Calculations on As2Se2S (C2/m, No. 12) with r²SCAN+rVV10 shifted to the HSE06 gap yield a theoretical absorption edge offset above E_g of 0.19 eV, an energy at which direct absorption first reaches 10 per micrometre of 1.74 eV, a direct-transition absorption coefficient α(589 nm) of 24 per μm and an ideal PCE at 0.5 μm absorber thickness (direct transitions only) of 26.6 %.
With r²SCAN+rVV10 shifted to the HSE06 gap, we obtain for Cs2CuBr7 (I4/mmm, No. 139) a theoretical absorption edge offset above E_g of 0.01 eV, an energy at which direct absorption first reaches 10 per micrometre of 1.22 eV and an ideal PCE at 0.5 μm absorber thickness (direct transitions only) of 32.9 %.
Calculations on Sr8Sb4OF2 (I4/mmm) with r²SCAN+rVV10 shifted to the HSE06 gap yield a theoretical absorption edge offset above E_g of 0.13 eV, an energy at which direct absorption first reaches 10 per micrometre of 2.52 eV, a direct-transition absorption coefficient α(589 nm) of 5.6 per μm and an ideal PCE at 0.5 μm absorber thickness (direct transitions only) of 27.3 %.
With r²SCAN shifted to the HSE06 gap, we obtain for AgCrSnSe4 (Imma, No. 74) a theoretical absorption edge offset above E_g of 0.07 eV, an energy at which direct absorption first reaches 10 per micrometre of 1.86 eV, a direct-transition absorption coefficient α(589 nm) of 19 per μm and an ideal PCE at 0.5 μm absorber thickness (direct transitions only) of 19.8 %.
With r²SCAN+rVV10 shifted to the HSE06 gap, we obtain for Y2SiCl2 (R-3m) a theoretical absorption edge offset above E_g of 0.53 eV, an energy at which direct absorption first reaches 10 per micrometre of 0.88 eV and an ideal PCE at 0.5 μm absorber thickness (direct transitions only) of 4.7 %.
With r²SCAN+rVV10 shifted to the HSE06 gap, we obtain for Ag2SnTe2Se (Cmc21, No. 36) a theoretical absorption edge offset above E_g of 0.07 eV, an energy at which direct absorption first reaches 10 per micrometre of 1.27 eV, a direct-transition absorption coefficient α(589 nm) of 21 per μm and an ideal PCE at 0.5 μm absorber thickness (direct transitions only) of 15.8 %.
With r²SCAN shifted to the HSE06 gap, we obtain for Li8As2Se (Immm, No. 71) a theoretical absorption edge offset above E_g of 0.71 eV, an energy at which direct absorption first reaches 10 per micrometre of 3.48 eV, a direct-transition absorption coefficient α(589 nm) of 0.053 per μm and an ideal PCE at 0.5 μm absorber thickness (direct transitions only) of 8.9 %.
Calculations on Rb2PuSe3 (C2/m) with r²SCAN+rVV10 shifted to the HSE06 gap yield a theoretical absorption edge offset above E_g of 0.14 eV, an energy at which direct absorption first reaches 10 per micrometre of 1.52 eV, a direct-transition absorption coefficient α(589 nm) of 16 per μm and an ideal PCE at 0.5 μm absorber thickness (direct transitions only) of 29.4 %.
Calculations on C19H12CoN4O4 (Cc) with r²SCAN+rVV10 shifted to the HSE06 gap yield a theoretical absorption edge offset above E_g of 0.05 eV, an energy at which direct absorption first reaches 10 per micrometre of 3.29 eV, a direct-transition absorption coefficient α(589 nm) of 0.00 per μm and an ideal PCE at 0.5 μm absorber thickness (direct transitions only) of 7.4 %.
Calculations on NaMg2MnBr8 (P2/m, No. 10) with r²SCAN+U+rVV10 shifted to the HSE06 gap yield a theoretical absorption edge offset above E_g of 0.11 eV, an energy at which direct absorption first reaches 10 per micrometre of 1.47 eV, a direct-transition absorption coefficient α(589 nm) of 12 per μm and an ideal PCE at 0.5 μm absorber thickness (direct transitions only) of 29.0 %.
With r²SCAN+U shifted to the HSE06 gap, we obtain for Fe5O3F7 (C2, No. 5) a theoretical absorption edge offset above E_g of 0.11 eV, an energy at which direct absorption first reaches 10 per micrometre of 3.02 eV, a direct-transition absorption coefficient α(589 nm) of 0.88 per μm and an ideal PCE at 0.5 μm absorber thickness (direct transitions only) of 18.2 %.
With r²SCAN+rVV10 shifted to the HSE06 gap, we obtain for C13H12MnN8 (P-1, No. 2) a theoretical absorption edge offset above E_g of 0.09 eV, an energy at which direct absorption first reaches 10 per micrometre of 3.62 eV, a direct-transition absorption coefficient α(589 nm) of 0.045 per μm and an ideal PCE at 0.5 μm absorber thickness (direct transitions only) of 10.7 %.
With r²SCAN+rVV10 shifted to the HSE06 gap, we obtain for TlDyS2 (R-3m, No. 166) (remark: 4f levels left out) a theoretical absorption edge offset above E_g of 1.18 eV, an energy at which direct absorption first reaches 10 per micrometre of 3.70 eV, a direct-transition absorption coefficient α(589 nm) of 0.00 per μm and an ideal PCE at 0.5 μm absorber thickness (direct transitions only) of 1.5 %.
Calculations on Rb2MnCl5 (I4mm, No. 107) with r²SCAN+U+rVV10 shifted to the HSE06 gap yield a theoretical absorption edge offset above E_g of 0.33 eV, an energy at which direct absorption first reaches 10 per micrometre of 2.25 eV, a direct-transition absorption coefficient α(589 nm) of 0.00 per μm and an ideal PCE at 0.5 μm absorber thickness (direct transitions only) of 14.8 %.
With r²SCAN+rVV10 shifted to the HSE06 gap, we obtain for ScPaSe4 (C2/m, No. 12) a theoretical absorption edge offset above E_g of 0.32 eV, an energy at which direct absorption first reaches 10 per micrometre of 2.75 eV, a direct-transition absorption coefficient α(589 nm) of 0.027 per μm and an ideal PCE at 0.5 μm absorber thickness (direct transitions only) of 14.7 %.
With r²SCAN+U shifted to the HSE06 gap, we obtain for CsCeCr2O8 (C2/m, No. 12) a theoretical absorption edge offset above E_g of 0.15 eV, an energy at which direct absorption first reaches 10 per micrometre of 4.95 eV, a direct-transition absorption coefficient α(589 nm) of 1.1 per μm and an ideal PCE at 0.5 μm absorber thickness (direct transitions only) of 5.7 %.
With r²SCAN+rVV10 shifted to the HSE06 gap, we obtain for Cs3Y3USe8 (R-3m) a theoretical absorption edge offset above E_g of 0.04 eV, an energy at which direct absorption first reaches 10 per micrometre of 4.17 eV, a direct-transition absorption coefficient α(589 nm) of 0.00 per μm and an ideal PCE at 0.5 μm absorber thickness (direct transitions only) of 11.0 %.
Calculations on Li2CuNbS4 (Pmn21, No. 31) with r²SCAN shifted to the HSE06 gap yield a theoretical absorption edge offset above E_g of 0.00 eV, an energy at which direct absorption first reaches 10 per micrometre of 2.54 eV, a direct-transition absorption coefficient α(589 nm) of 0.00 per μm and an ideal PCE at 0.5 μm absorber thickness (direct transitions only) of 13.3 %.
With r²SCAN+U shifted to the HSE06 gap, we obtain for SrNiIrO6 (P312) a theoretical absorption edge offset above E_g of 0.06 eV, an energy at which direct absorption first reaches 10 per micrometre of 2.31 eV, a direct-transition absorption coefficient α(589 nm) of 8.6 per μm and an ideal PCE at 0.5 μm absorber thickness (direct transitions only) of 23.9 %.
Calculations on Na4SnSe4 (P-421c, No. 114) with r²SCAN+rVV10 shifted to the HSE06 gap yield a theoretical absorption edge offset above E_g of 0.20 eV, an energy at which direct absorption first reaches 10 per micrometre of 3.22 eV, a direct-transition absorption coefficient α(589 nm) of 0.00 per μm and an ideal PCE at 0.5 μm absorber thickness (direct transitions only) of 9.9 %.
Calculations on Rb2ZnSnTe4 (I-42m, No. 121) with r²SCAN+rVV10 shifted to the HSE06 gap yield a theoretical absorption edge offset above E_g of 0.81 eV, an energy at which direct absorption first reaches 10 per micrometre of 2.43 eV, a direct-transition absorption coefficient α(589 nm) of 0.082 per μm and an ideal PCE at 0.5 μm absorber thickness (direct transitions only) of 10.6 %.
With r²SCAN+rVV10 shifted to the HSE06 gap, we obtain for RbThTe2Cl (P21/m, No. 11) a theoretical absorption edge offset above E_g of 0.23 eV, an energy at which direct absorption first reaches 10 per micrometre of 2.77 eV, a direct-transition absorption coefficient α(589 nm) of 0.00 per μm and an ideal PCE at 0.5 μm absorber thickness (direct transitions only) of 10.6 %.
Calculations on Ca6CrN5 (P63/mcm, No. 193) with r²SCAN shifted to the HSE06 gap yield a theoretical absorption edge offset above E_g of 0.00 eV, an energy at which direct absorption first reaches 10 per micrometre of 2.82 eV, a direct-transition absorption coefficient α(589 nm) of 5.0 per μm and an ideal PCE at 0.5 μm absorber thickness (direct transitions only) of 19.5 %.
Calculations on manganese(IV) sulfate (R3, No. 146) with r²SCAN+U shifted to the HSE06 gap yield a theoretical absorption edge offset above E_g of 0.12 eV, an energy at which direct absorption first reaches 10 per micrometre of 2.29 eV, a direct-transition absorption coefficient α(589 nm) of 1.2 per μm and an ideal PCE at 0.5 μm absorber thickness (direct transitions only) of 19.3 %.